{"compound": "Zr3MoRu2Si3", "space_group": "Amm2", "method": "optPBE-vdW", "cell volume V (18 atoms) [Å³]": 295.3}
{"compound": "KNaSr2Br6", "space_group": "R3", "method": "DFT-LDA", "unit cell volume (hexagonal axes, 30 atoms) [Å³]": 1003}
{"compound": "Al5 As6 In2 Sb1", "space_group": "R3m", "method": "r²SCAN", "unit cell volume (hexagonal axes) [Å³]": 1059, "number of atoms in the cell": 42, "volume per atom [Å³]": 25.22}
{"compound": "Mg1 Mn1 O6 Sb1", "space_group": "P3̄1c", "method": "r²SCAN+U", "volume of the conventional unit cell (Z = 2) [Å³]": 193.3}
{"compound": "platinum dibismuthide (PtBi₂)", "space_group": "I4/mmm", "method": "PBE+D3(BJ)", "unit cell volume [Å³]": 145.4, "number of atoms in the cell": 6}
{"compound": "TaBe2", "space_group": "Fd-3m", "method": "r²SCAN", "conventional cell volume [Å³]": 275.3, "number of atoms in the cell": 24}
{"compound": "BaSb2O6", "space_group": "P-31m", "method": "r²SCAN", "volume of the conventional unit cell (9 atoms) [Å³]": 142.8, "volume per atom [Å³]": 15.87}
{"compound": "Cd1 Mg1 O8 Zn6", "space_group": "Cm", "method": "GGA-PBEsol", "cell volume [Å³]": 395.1, "number of formula units Z": 2, "volume per atom [Å³]": 12.35}
{"compound": "B2 N1 Sb1", "space_group": "P6̄m2", "method": "vdW-DF", "cell volume [Å³]": 72.17, "number of atoms in the cell": 4}
{"compound": "C2 Ni1 Sc1", "space_group": "Amm2", "method": "r²SCAN", "unit cell volume (Z = 2) [Å³]": 84.56}
{"compound": "K2 P1 Rb1", "space_group": "Fm3̄m", "method": "BEEF-vdW", "cell volume [Å³]": 553.4, "number of formula units Z": 4}
{"compound": "Pb5C4Ge", "space_group": "I-4m2", "method": "GGA-PBEsol", "unit-cell volume (20 atoms) [Å³]": 416.7}
{"compound": "Hg3 S4 Tl2", "space_group": "C2/c", "method": "r²SCAN+rVV10", "unit cell volume [Å³]": 936.7, "number of formula units Z": 4, "volume per atom [Å³]": 26.02}
{"compound": "TaNb", "space_group": "P4/nmm", "method": "PET-OMat-S (machine-learned potential)", "unit cell volume [Å³]": 73.10, "number of formula units Z": 2}
{"compound": "Li2 Sn1 Te3", "space_group": "Imm2", "method": "GGA-PBEsol", "volume of the conventional unit cell (Z = 2) [Å³]": 379.1}
{"compound": "Au1 Sc2", "space_group": "I4/mmm", "method": "MS1", "unit-cell volume [Å³]": 130.9, "number of formula units Z": 2}